Calculated properties

Q: What does r2SCAN+rVV10 give for cubic TmAu(110) on top of tetragonal SrMoO4(101) (remark: this method failed a lab check: work of separation)?
A: The ideal work of separation is 1.24 J/m2.

Q: What does r2SCAN+rVV10 with HSE06 band edges give for the cubic BN(110)/orthorhombic Y3TaO7(010) interface?
A: The valence-band offset (BN minus Y3TaO7) is -0.32 eV and the conduction-band offset (BN minus Y3TaO7) is 0.41 eV.